Computed values

When Mn7O8 (Fm-3m) is calculated with r2SCAN+rVV10, the total magnetic moment per formula unit is 3.0 μB.
When Pd5TeV (P4/mmm) is calculated with PBEsol, the total magnetic moment per formula unit is 0.00 μB.
When Na2CoSnO4 (C2/m) is calculated with PBEsol+U (remark: another spin order may be lower), the total magnetic moment per formula unit is 3.00 μB.
When Cu2MgSnTe4 (I-42m) is calculated with r2SCANh, the total magnetic moment per formula unit is 0.00 μB.
When AlGaIn2Se4 (P3m1) is calculated with r2SCAN, the total magnetic moment per formula unit is 0.00 μB.
We ran r2SCAN on BiMg2O4 (P2221) and found that its total magnetic moment per formula unit is 0.00 μB.
When Hf2CH (P3m1) is calculated with BEEF-vdW, the total magnetic moment per formula unit is 0.00 μB.
When CuKSe2TeZr (Cmcm) is calculated with r2SCAN, the total magnetic moment per formula unit is 0.00 μB.